First-principles data

compound & symmetry & functional & result \\
\hline
RaGe6N8 & Imm2 & r2SCAN+SOC & valence spin splitting 3 meV; valence spin splitting coefficient α 0.06 eV Å; conduction spin splitting 9 meV \\
ZrSe$_{2}$S & P2$_{1}$/m & r2SCAN+SOC & valence spin splitting 0.00 meV; valence spin splitting coefficient α 0.00 eV Å; conduction spin splitting 0.00 meV; conduction spin splitting coefficient α 0.00 eV Å \\
NaSb3O4Br2 & Amm2 & r2SCAN+SOC & valence spin splitting 13 meV; conduction spin splitting 72 meV; conduction spin splitting coefficient α 0.75 eV Å \\
CuAuSe$_{4}$ & P2$_{1}$/m & r2SCAN+SOC & valence spin splitting 0.00 meV; valence spin splitting coefficient α 0.00 eV Å; conduction spin splitting 0.00 meV; conduction spin splitting coefficient α 0.00 eV Å \\
C$_{14}$H$_{10}$N$_{2}$O$_{4}$S & P$\bar{1}$ & r2SCAN+SOC & valence spin splitting 0.00 meV; valence spin splitting coefficient α 0.00 eV Å; conduction spin splitting 0.00 meV; conduction spin splitting coefficient α 0.00 eV Å \\
rock-salt ZnO & Fm-3m & r2SCAN+SOC & valence spin splitting 0.00 meV; valence spin splitting coefficient α 0.00 eV Å; conduction spin splitting 0.00 meV; conduction spin splitting coefficient α 0.00 eV Å \\
Na2MoO4 & Fd-3m & r2SCAN+SOC & valence spin splitting 0.00 meV; valence spin splitting coefficient α 0.00 eV Å; conduction spin splitting 0.00 meV; conduction spin splitting coefficient α 0.00 eV Å \\
RbPaOSe$_{2}$ & P2$_{1}$/m & r2SCAN+SOC & valence spin splitting 0.00 meV; valence spin splitting coefficient α 0.00 eV Å; conduction spin splitting 0.00 meV; conduction spin splitting coefficient α 0.00 eV Å \\
C$_{22}$H$_{32}$N$_{12}$O$_{10}$Zn & P$\bar{1}$ & r2SCAN+SOC & valence spin splitting 0.00 meV; valence spin splitting coefficient α 0.00 eV Å; conduction spin splitting 0.00 meV; conduction spin splitting coefficient α 0.00 eV Å \\
K$_{4}$HF$_{3}$ & Pm$\bar{3}$m & r2SCAN+SOC & valence spin splitting 0.00 meV; valence spin splitting coefficient α 0.00 eV Å; conduction spin splitting 0.00 meV; conduction spin splitting coefficient α 0.00 eV Å \\
C$_{9}$H$_{4}$S$_{4}$ & C2/c & r2SCAN+SOC & valence spin splitting 0.00 meV; valence spin splitting coefficient α 0.00 eV Å; conduction spin splitting 0.00 meV; conduction spin splitting coefficient α 0.00 eV Å \\
K$_{2}$Na$_{2}$P$_{4}$O$_{12}$·2H$_{2}$O & P$\bar{1}$ & r2SCAN+SOC & valence spin splitting 0.00 meV; valence spin splitting coefficient α 0.00 eV Å; conduction spin splitting 0.00 meV; conduction spin splitting coefficient α 0.00 eV Å \\